Zn6TiO8 in Fm-3m; rigid-ion Morse (force field); G_VRH 88.96 GPa; VRH-averaged elastic modulus E 223.8 GPa; elastic tensor component C11 242.4 GPa; elastic tensor component C12 110.1 GPa; elastic tensor component C44 108.5 GPa; Hill-averaged Poisson ratio 0.258
TiVRu2Si4 in P4/mmm; PET-OMat-S (machine-learned potential); G_VRH 45.04 GPa; VRH-averaged elastic modulus E 124.8 GPa; elastic tensor component C11 249.8 GPa; elastic tensor component C12 140.8 GPa; elastic tensor component C13 152.9 GPa; elastic tensor component C33 239.2 GPa
Mg2SiGeSe6 in R3; PBEsol; G_VRH 26.70 GPa; VRH-averaged elastic modulus E 70.32 GPa; elastic tensor component C11 111.5 GPa; elastic tensor component C12 54.30 GPa; elastic tensor component C13 37.71 GPa
CaB2Se4 in Cccm, keeping the CaB2S4 lattice; PBEsol; G_VRH 44.53 GPa; VRH-averaged elastic modulus E 114.3 GPa; Hill-averaged Poisson ratio 0.283; speed of sound (longitudinal, polycrystalline) 5.344 km s⁻¹; transverse elastic wave velocity in the polycrystal 2.940 km s⁻¹